DFT results

crystal; symmetry; theory; result
Li3Te2; P4/nmm, no. 129; r2SCAN meta-GGA; cell volume V (10 atoms) 236.8 Å³
GeS; Pmma, no. 51; rev-vdW-DF2; "unit-cell volume 106.4 Å³; number of formula units Z 2; volume per atom 26.61 Å³"
WMo2TiSe8; P-6m2, no. 187; PBE+D3(BJ); unit cell volume (Z = 1) 240.0 Å³
VSn2TaO8; Immm, no. 71; r²SCAN+rVV10; "volume of the conventional unit cell 553.1 Å³; number of atoms in the cell 48; volume per atom 11.52 Å³"
L12 TaIr3; Pm-3m, no. 221; DFT (PBE); "unit cell volume 60.36 Å³; number of atoms in the cell 4; volume per atom 15.09 Å³"
BiI3; P42/m; DFT (PBE); "unit cell volume (16 atoms) 656.8 Å³; volume per atom 41.05 Å³"
AgBiSCl2; Cmcm, no. 63; DFT (PBEsol); "unit cell volume (Z = 4) 464.3 Å³; volume per atom 23.21 Å³"
IrAl2; Immm; HSE06 hybrid DFT; "volume of the conventional unit cell 83.69 Å³; number of atoms in the cell 6"
AlGa2As2Sb; P1, no. 1; DFT (PBE); unit-cell volume (Z = 2) 309.3 Å³
Ru2B; Pnnm, no. 58; DFT (PBEsol); "volume of the unit cell 69.10 Å³; number of formula units Z 2"
Ti4MoCo3; P4/mmm, no. 123; r2SCAN meta-GGA; "volume of the unit cell 111.7 Å³; number of formula units Z 1; volume per atom 13.96 Å³"
A15 V3Pt; -; PET-OMAD-S (machine-learned potential); "unit cell volume 107.4 Å³; number of formula units Z 2; volume per atom 13.42 Å³"